First-principles data

HSE06 gives the (H_i + V_La) complex in hexagonal La2O3 (P-3m1) (remark: the host may rearrange around v_La–H_i(+1); the host may rearrange around v_La–H_i(0)) a donor level (0/1+) above Ev of 0.98 eV and a donor level (0/1+) below Ec of 4.33 eV. r2SCAN with HSE06 band edges predicts that Mo_V in alpha-Mg2V2O7 (P2_1/c) (site multiplicity 4, Wyckoff letter e, coordinates 0.36 0.74 0.03) (remark: further charges may be stable) has a donor level (0/1+) above Ev of 3.63 eV and a donor level (0/1+) below Ec of 1.15 eV. DD-RSH-CAM predicts that interstitial Ca in Ca5ZnO6 (C2/m) (remark: further charges may be stable) has a double donor level (1+/2+) above Ev of 5.54 eV and a double donor level (1+/2+) below Ec of 1.03 eV. r2SCAN with HSE06 band edges gives S on P's site in KSi2P3 (C2/c) (site 8f at 0.17 0.06 0.94) (remark: further charges may be stable) a donor level (0/1+) above Ev of 1.64 eV and a donor level (0/1+) below Ec of 0.04 eV. HSE06 predicts that V_Cd in HgCd2S3 (Cc) (4a site at (0.5, 0.08, 0.5)) (remark: further charges may be stable) has a transition level (2+/4+) above Ev of 0.23 eV, a transition level (2+/4+) below Ec of 1.29 eV, a transition level (0/2+) above Ev of 0.68 eV, a transition level (0/2+) below Ec of 0.84 eV, a transition level (2−/0) above Ev of 1.00 eV and a transition level (2−/0) below Ec of 0.53 eV. r2SCAN with HSE06 band edges predicts that Nb_Mo in α-Bi2Mo3O12 (site multiplicity 4, Wyckoff letter e, coordinates 0.42 0.65 0.11) (remark: further charges may be stable) has a transition level (1−/2+) above Ev of 0.71 eV and a transition level (1−/2+) below Ec of 2.97 eV. HSE06 gives V_Ag in CaAcAgTe3 (P2_1/m) (remark: further charges may be stable) an acceptor level (1−/0) above Ev of 0.04 eV and an acceptor level (1−/0) below Ec of 1.44 eV. HSE06 gives Zn_Cu in CuMg2AlSe4 (I-42m) a donor level (0/1+) above Ev of 2.67 eV and a donor level (0/1+) below Ec of 0.04 eV.